Q: What does EAM (force field) give for CoAgAl₆ [P6̄m2]?
A: The unit cell volume (8 atoms) is 142.2 Å³ and the volume per atom is 17.77 Å³.

Task: estimate the DFT (r2SCAN) result for Cd3SSe2 [Cm].
Answer: unit cell volume 665.6 Å³, number of formula units Z 4 and volume per atom 27.73 Å³